Computed values

Calculations on Ba2HfTiO6 in Fm-3m, cubic with r²SCAN shifted to the HSE06 gap yield a static index of refraction (electronic only) of 2.14, an ε_∞ of 4.59, an index of refraction n for 589 nm light of 2.20, a V_d of 26, a threshold energy for direct absorption of 1 per micrometer of 4.14 eV and a theoretical offset of the absorption onset above the band gap of 0.15 eV.
With DFT (r2SCAN), we obtain for NaLiV2Se3S in C2/m (+3% biaxial strain in the (001) plane, other dimensions held) an energy relative to the unstrained structure of 15.30 meV/atom and a mean biaxial stress (tension positive) of 4.372 GPa.
With DFT (PBEsol), we obtain for BaLuAgSe3 in Cmcm a lowest zone-center optical phonon frequency (negative if imaginary) of 42.52 cm^-1, an average ε_∞ of 7.814 and a direction-averaged n(0) of 2.795.
Calculations on Pr2SiO4(CN2) in P-1, triclinic with DFT (r2SCAN) yield a modulus of rigidity (G) of 47.4 GPa, a Young's modulus of 123 GPa, a negative ratio of transverse to axial strain of 0.30, a density of 5.04 g/cc, a K of 87.4 GPa and a universal elastic anisotropy index of 2.0.
With DFT (r2SCAN), we obtain for Sc4In3Sn in Pmm2, orthorhombic an electron occupation of the 3d subshell per scandium atom of 1.8, an occupied Sc 3d band center relative to the Fermi level of -1.31 eV, an electron occupation of the 5s subshell per indium atom of 1.2, an occupied In 5s band center relative to the Fermi level of -5.65 eV, an electron occupation of the 5p subshell per indium atom of 2.6 and an occupied In 5p band center relative to the Fermi level of -2.14 eV.
Calculations on a fluorine–vacancy defect pair (FO–VLa) in hexagonal La2O3 in P-3m1, trigonal with DFT (r2SCAN) (remark: the host may rearrange around F_O–v_La(0); F_O–v_La can rearrange into a lower defect) yield a metastable (0/-) charge transition level above the VBM of 0.97 eV.
Calculations on a Ba2CuWO6(001) slab in I4/mmm, tetragonal (terminated by half a layer of Ba over O, from the bulk band edges) with DFT (r2SCAN) yield a surface ionization potential (IP) of 3.2 eV.
Calculations on CdHg3SSeTe2 in Amm2 with DFT (PBEsol) yield a V/N of 31 Å³/atom.
With r²SCAN+rVV10 with HSE06 band edges, we obtain for boron nitride (0001) [P63/mmc] on top of zirconia(111) [Fm-3m] a VBM of BN relative to ZrO2 of 2.03 eV and a CBM of BN relative to ZrO2 of 2.55 eV.
With r²SCAN+rVV10, we obtain for TlPbBiS3 in P21/m, monoclinic a ⟨V_Bader⟩(Tl) of 29.2 Å^3, a ⟨V_Bader⟩(Pb) of 25.1 Å^3, a ⟨V_Bader⟩(Bi) of 22.1 Å^3 and a ⟨V_Bader⟩(S) of 27.8 Å^3.
With DFT (r2SCAN), we obtain for Ba2Mg12Zn7 in P-6, hexagonal a DOS at the Fermi level of 0.41 per eV per atom.
Calculations on gold(110) [Fm-3m] deposited on KErS2(10-14) [R-3m] with r²SCAN+rVV10 with HSE06 band edges (remark: this method failed a lab check: a barrier's change between two metals on one substrate; 4f levels left out) yield an n-type Schottky barrier height of 1.11 eV and a p-type Schottky barrier height of 2.09 eV.